First-principles data

Task: estimate the PBEsol result for hexagonal dinickel germanide (Ni₂Ge) [P6̄2m].
Answer: formation energy -0.4 eV per atom
When Ni2Ge (Pnma) is measured, the formation enthalpy is -110.1 kJ/mol.

Q: What does r2SCAN give for triclinic Pd₇CuAu₄ intermetallic [P1̄]?
A: The field gradient Vzz (Cu) is -0.55 ×10²¹ V/m², the field gradient's asymmetry (Cu) is 0.52, the quadrupole coupling size (Cu) is 2.94 MHz and the highest NQR line (Cu) is 1.54 MHz.